First-principles data

| formula | space group | system | method | remark | result |
|---|---|---|---|---|---|
| CaZnF4 | I41/a | holes | r²SCAN + spin-orbit coupling | The holes are so heavy that they may hop rather than move in bands, which the calculation assumes | peak τ-scaled power factor σS²/τ at 300 K 15 ×10¹⁰ W/(m K² s); peak τ-scaled power factor σS²/τ at 600 K 13 ×10¹⁰ W/(m K² s); peak τ-scaled power factor σS²/τ at 900 K 11 ×10¹⁰ W/(m K² s) |
| SrLaAuTe<sub>2</sub>Se | Cmcm | negative charge carriers (e⁻) | r²SCAN + spin-orbit coupling | The undoped crystal's own electrons and holes change the coefficient by 10 μV/K or more up to 10¹⁸ per cm³ at 900 K, and the second set's often at heavier doping and lower temperature too. Those values hang on the gap, and on giving electrons and holes the same relaxation time. r2SCAN usually makes a gap too narrow | peak τ-scaled power factor σS²/τ at 300 K 6.1 ×10¹⁰ W/(m K² s); peak τ-scaled power factor σS²/τ at 600 K 16 ×10¹⁰ W/(m K² s); peak τ-scaled power factor σS²/τ at 900 K 27 ×10¹⁰ W/(m K² s) |
| tetragonal Sb$_4$SiSnZn$_2$ | No. 82 | - | HSE06 | - | magnetic moment 0.00 μ_B/atom |
| Cs<sub>3</sub>Sm<sub>2</sub>AcSe<sub>6</sub> | C2/m | - | r²SCAN+rVV10 | - | electron effective mass 0.51 m0 |